Simulation summary

Sr2CoSe4 (space group Pbcm)
functional: r²SCAN
remark: the magnetic order is undecided
magnetic moment: 0.00 μB per formula unit